First-principles data

Compound  Space group  Functional  Remark  ΔE_mix vs. R3̄m Cs₃K₂AgSb₂ and R3̄m Cs₃K₂CuSb₂ [meV per atom]
AgCuK₄Cs₆Sb₄  No. 10  MS0  doubtful: it includes the strain energy of another functional's geometry  0.783